First-principles data

TaIrPtNi (I$\bar{4}$m2, no. 119) by r²SCAN -> bulk resistivity × MFP, basal plane 13.85 10⁻¹⁶ Ω m², ρ$_0$ × λ (∥ c) 7.746 10⁻¹⁶ Ω m²
RuRh$_2$Zn (P4/mmm, no. 123) by r²SCAN -> bulk resistivity × MFP, basal plane 7.266 10⁻¹⁶ Ω m², ρ$_0$ × λ (∥ c) 12.36 10⁻¹⁶ Ω m²
TiWCu (P4/nmm, no. 129) by GGA-PBEsol -> bulk resistivity × MFP, basal plane 9.694 10⁻¹⁶ Ω m², ρ$_0$ × λ (∥ c) 17.35 10⁻¹⁶ Ω m², VRH Poisson's ratio 0.301, longitudinal wave velocity of the polycrystalline aggregate 5.279 km s⁻¹, polycrystalline transverse sound velocity 2.817 km s⁻¹, θ$_D$ from elastic constants 385.9 K
La2PTe (R-3m), on the lattice of La2AsTe by SG4 -> bulk resistivity × MFP, basal plane 19.87 10⁻¹⁶ Ω m², ρ$_0$ × λ (∥ c) 33.20 10⁻¹⁶ Ω m²
CaY$_2$SbN (P4/mmm, no. 123) by GGA-PBEsol -> bulk resistivity × MFP, basal plane 12.99 10⁻¹⁶ Ω m², ρ$_0$ × λ (∥ c) 12.97 10⁻¹⁶ Ω m², VRH Poisson's ratio 0.248, longitudinal wave velocity of the polycrystalline aggregate 5.268 km s⁻¹, polycrystalline transverse sound velocity 3.050 km s⁻¹, θ$_D$ from elastic constants 363.3 K
Hf$_2$PtPd (P4/mmm, no. 123) by GGA-PBEsol -> bulk resistivity × MFP, basal plane 7.085 10⁻¹⁶ Ω m², ρ$_0$ × λ (∥ c) 6.800 10⁻¹⁶ Ω m²
Ta$_2$WV (P4/mmm, no. 123) by r²SCAN -> bulk resistivity × MFP, basal plane 4.990 10⁻¹⁶ Ω m², ρ$_0$ × λ (∥ c) 5.341 10⁻¹⁶ Ω m²
body-centered tetragonal In by OFR2 -> bulk resistivity × MFP, basal plane 7.405 10⁻¹⁶ Ω m², ρ$_0$ × λ (∥ c) 7.208 10⁻¹⁶ Ω m²